Computed values

Compound & Space group & Method & Result \\
\hline
barium chromium ruthenium oxide Ba2CrRuO6 & P-6m2 & r²SCAN+U & conventional cell volume (20 atoms) 269.2 Å³; volume per atom 13.46 Å³ \\
cadmium scandium oxide Cd2Sc2O5 & R3m & r2SCAN & unit-cell volume (hexagonal axes) 376.3 Å³; number of atoms in the cell 27 \\
Rh-Co-Ag compound RhCo2Ag & P3m1 & PBE & unit cell volume 54.20 Å³; number of formula units Z 1 \\
GdAsP2 & C2/m & PBE+U & unit cell volume (32 atoms) 650.9 Å³ \\
Sc2SiAl & Pmma & r2SCAN & volume of the conventional unit cell (Z = 2) 146.7 Å³ \\
Ta3TiC3Si & Cm & PET-OMat-S (machine-learned potential) & conventional cell volume 214.9 Å³; number of formula units Z 2 \\
iron indium silicide Fe2InSi & P4/mmm & MACE-MPA-0 (machine-learned potential) & cell volume V (Z = 1) 54.26 Å³; volume per atom 13.57 Å³ \\
La4Pd3As4 & Imm2 & PBE & unit cell volume (Z = 2) 531.7 Å³; volume per atom 24.17 Å³ \\
Pt-Ni-Ir-Al compound Pt2Ni3IrAl6 & Amm2 & PBEsol & conventional cell volume (24 atoms) 310.8 Å³ \\
D019 Ti3In & P63/mmc & PET-OMAD-S (machine-learned potential) & volume of the conventional unit cell (8 atoms) 139.7 Å³ \\
Eu2TeF2 & I4/mmm & r2SCAN & cell volume V (Z = 2) 221.2 Å³; volume per atom 22.12 Å³ \\
SnNbS2Se2 & P3m1 & PBE+D3(BJ) & unit cell volume 127.5 Å³; number of formula units Z 1; volume per atom 21.26 Å³ \\
tantalum palladium sulfide Ta2PdS6 & C2/m & PBE+D3(BJ) & unit cell volume (Z = 2) 335.9 Å³ \\
strontium oxide Sr4O3 & P-43m & PET-OMat-S+D3(BJ) (machine-learned potential) & unit cell volume (7 atoms) 182.4 Å³ \\
Ba2Ca2SbBiS & I4mm & rSCAN & volume of the unit cell 505.8 Å³; number of formula units Z 2; volume per atom 36.13 Å³ \\
sodium zinc arsenide NaZn4As3 & R-3m & r2SCAN & volume of the unit cell (hexagonal axes) 485.3 Å³; number of formula units Z 3 \\
MgAl & C2/m & MS0 & unit cell volume 154.7 Å³; number of formula units Z 4; volume per atom 19.33 Å³ \\
In4GaBAs6 & Cm & PET-OMAD-S (machine-learned potential) & cell volume V 588.2 Å³; number of atoms in the cell 24; volume per atom 24.51 Å³ \\
barium magnesium antimonide BaMgSb2 & I4/mmm & r²SCAN+rVV10 & unit-cell volume 512.8 Å³; number of formula units Z 4; volume per atom 32.05 Å³ \\
magnesium lead tin sulfide MgPbSnS3 & P3m1 & r2SCAN & unit cell volume 137.8 Å³; number of atoms in the cell 6; volume per atom 22.97 Å³ \\
W-Pt compound WPt3 & P-3m1 & PBEsol & unit cell volume (Z = 4) 242.6 Å³ \\
Rh2Al3 & P-3m1 & PBEsol & unit cell volume (5 atoms) 75.92 Å³ \\
IrRhCoCu & P3m1 & r2SCAN & conventional cell volume 51.63 Å³; number of formula units Z 1; volume per atom 12.91 Å³ \\
TiW2Ga & P4/mmm & PET-OMat-S (machine-learned potential) & unit cell volume 63.03 Å³; number of formula units Z 1 \\
Ti2TaRu3 & P4/mmm & PBEsol & volume of the unit cell (6 atoms) 87.35 Å³; volume per atom 14.56 Å³ \\
Rb3In(OH)6 & R-3c & r2SCAN & volume of the unit cell (hexagonal axes) 1301 Å³; number of atoms in the cell 96; volume per atom 13.55 Å³ \\
Y-Sc-Ir-Ni compound YScIrNi & F-43m & r2SCAN & unit cell volume 286.4 Å³; number of atoms in the cell 16; volume per atom 17.90 Å³ \\
Nb & - & PBEsol & unit cell volume (2 atoms) 35.05 Å³ \\
Cu3Au-type ZrIr3 & - & HSE06 & unit cell volume 61.04 Å³; number of atoms in the cell 4 \\
1T-SnSe2 & - & rev-vdW-DF2 & volume of the unit cell 78.85 Å³; number of formula units Z 1 \\
magnesium cadmium zinc telluride MgCd2ZnTe4 & R3m & HSE06 & unit cell volume (hexagonal axes) 800.3 Å³; number of formula units Z 3 \\
Hf-Os-Cu compound Hf3OsCu2 & P4/mmm & r2SCAN & cell volume V 101.2 Å³; number of formula units Z 1 \\